First-principles data

Q: What does r2SCAN+rVV10 give for PdGa2Se4 in I4/m?
A: The net moment per formula unit is 0.00 μB.

Q: What does DFT-r2SCAN give for rhombohedral silicon oxide phosphate (Si₅O(PO₄)₆) in R-3, no. 148?
A: The net moment per formula unit is 0.00 μB.

Q: What does optB88-vdW give for CoInCu in P3m1?
A: The net moment per formula unit is 0.00 μB.

Q: What does DFT-PBE give for rhombohedral La1 Ni2 Si1 in R-3m, no. 166?
A: The net moment per formula unit is 0.00 μB.

Task: estimate the DFT-PBE result for tetragonal Co1 Fe1 Ga2 in P4/mmm, no. 123.
Answer: net moment per formula unit 0.39 μB

Q: What does DFT-r2SCAN give for cubic Nb2 Os1 Tc1 in Fm-3m, no. 225?
A: The net moment per formula unit is 0.00 μB.

Q: What does r2SCAN+rVV10 give for triclinic F8 Se1 Ti1 in P-1, no. 2?
A: The net moment per formula unit is 0.00 μB.

Q: What does r2SCANh give for tetragonal Cu16 Ge8 Hg1 S32 Zn7 in P-42m, no. 111?
A: The net moment per formula unit is 0.00 μB.